Na$_2$TaBiO$_6$ (R3) (at 2 GPa) was studied in PBEsol (remark: without LO-TO splitting), where its maximum zone-center phonon frequency (no LO-TO splitting) equals 816 cm⁻¹.
Within r2SCAN, Ta$_2$NbMn$_3$ (P4/mmm) is found to have an elastic tensor component C$_{11}$ of 488 GPa, an elastic tensor component C$_{12}$ of 126 GPa, an elastic tensor component C$_{13}$ of 126 GPa, an elastic tensor component C$_{33}$ of 486 GPa, an elastic tensor component C$_{44}$ of 92.0 GPa and an elastic tensor component C$_{66}$ of 92.4 GPa.
Within r2SCAN, Y$_{14}$Ge$_4$O$_{29}$F$_5$ (P1) is found to have an energy above the convex hull of 108 meV/atom, a cohesion energy of 6.33 eV atom⁻¹ and a D$_{calc}$ of 4.79 g/cm³.
Sr$_2$MgAl$_3$Ge$_4$ (P-4m2) was studied in r2SCAN, where its main component V$_{zz}$ of the EFG tensor at Sr equals -0.23 ×10²¹ V/m², its EFG asymmetry parameter η at the Sr site equals 0.69, its magnitude of the Sr quadrupole coupling constant equals 1.71 MHz, its highest ν$_{NQR}$(Sr) equals 0.273 MHz, its main component V$_{zz}$ of the EFG tensor at Mg equals -0.17 ×10²¹ V/m² and its EFG asymmetry parameter η at the Mg site equals 0.00.